YMnGeO5 in C2/c, #15 by r²SCAN → maximum altermagnetic splitting ΔE_max 0.29 eV, average AM spin splitting 0.066 eV, energy gain of the most stable altermagnetic configuration over the lowest non-altermagnetic one 0.2 meV per magnetic atom
Cr3O4 in I4_1/amd, #141 by r²SCAN+U → maximum altermagnetic splitting ΔE_max 0.15 eV, average AM spin splitting 0.031 eV